Simulation summary

Al2Co3Zr [P4/mmm, No. 123]; r²SCAN; cell volume 76.50 Å³; number of atoms in the cell 6; volume per atom 12.75 Å³
strontium pyroantimonate [Cmcm, No. 63]; GGA-PBEsol; cell volume V (44 atoms) 614.1 Å³
InCa [Pm-3m, No. 221]; r²SCAN; volume of the unit cell (2 atoms) 56.58 Å³
t-lithium iron dioxide [Pna21, No. 33]; r²SCAN+U; volume of the unit cell 176.6 Å³; number of formula units Z 4